Simulation summary

## FeV2SbO8 (P1)
r2SCAN+U results
remark: the magnetic order is undecided
total spin moment: 3.0 μB/formula unit

## AgMgCr4Se8 (F-43m)
DFT-r2SCAN results
total spin moment: 11.21 μB/formula unit

## Y2GaSe (Cmcm)
DFT-r2SCAN results
total spin moment: 0.00 μB/formula unit

## MnIr2Al4 (I41/amd)
DFT-r2SCAN results
total spin moment: 0.00 μB/formula unit

## CoNi2Cu3 (No. 8)
vdW-DF-C09 results
remark: another spin order may be lower
total spin moment: 2.32 μB/formula unit

## Mg2PtAuSnSb (No. 160)
r2SCAN+rVV10 results
total spin moment: 0.00 μB/formula unit

## TiCd2 (No. 191)
rMS-RPBEl results
remark: other calculations of this phase find no net moment
total spin moment: 1.38 μB/formula unit

## TlAg4Te4 (No. 12)
r2SCAN+rVV10 results
total spin moment: 0.00 μB/formula unit